[Boltzmann equation in the hybrid HSE06] DyGaO3 (space group Pnma): proportion of lattice thermal conductivity due to interband phonon tunnelling at 300 K (Boltzmann transport, HSE06) = 8.04 %, κ_L,max/κ_L,min at 300 K (HSE06, BTE) = 1.10, min. principal κ_L (300 K, BTE, HSE06) = 6.16 W/(m K), HSE06 mean relative line width of the phonon modes at 300 K from the Peierls-Boltzmann equation = 2.33 %, average κ_L at 300 K (HSE06, BTE) = 6.46 W/(m K), isotropically averaged κ_ph for 20 nm grains at 300 K at the HSE06 level = 2.86 W/(m K)
[Boltzmann equation in the hybrid HSE06] Rb2CrO3 (space group C2/c): proportion of lattice thermal conductivity due to interband phonon tunnelling at 300 K (Boltzmann transport, HSE06) = 25.52 %, HSE06 mean relative line width of the phonon modes at 300 K from the Peierls-Boltzmann equation = 5.83 %
[Boltzmann equation in the hybrid HSE06] AlSiCN (space group P3m1): proportion of lattice thermal conductivity due to interband phonon tunnelling at 300 K (Boltzmann transport, HSE06) = 0.02 %, κ_L,max/κ_L,min at 300 K (HSE06, BTE) = 1.46, min. principal κ_L (300 K, BTE, HSE06) = 240.51 W/(m K), HSE06 mean relative line width of the phonon modes at 300 K from the Peierls-Boltzmann equation = 0.19 %, average κ_L at 300 K (HSE06, BTE) = 313.65 W/(m K), isotropically averaged κ_ph for 20 nm grains at 300 K at the HSE06 level = 30.1 W/(m K)
[Boltzmann equation in the hybrid HSE06] NdScO3 (space group Pnma): proportion of lattice thermal conductivity due to interband phonon tunnelling at 300 K (Boltzmann transport, HSE06) = 8.26 %, κ_L,max/κ_L,min at 300 K (HSE06, BTE) = 1.16, min. principal κ_L (300 K, BTE, HSE06) = 4.75 W/(m K), HSE06 mean relative line width of the phonon modes at 300 K from the Peierls-Boltzmann equation = 2.59 %, average κ_L at 300 K (HSE06, BTE) = 5.01 W/(m K), isotropically averaged κ_ph for 20 nm grains at 300 K at the HSE06 level = 2.02 W/(m K)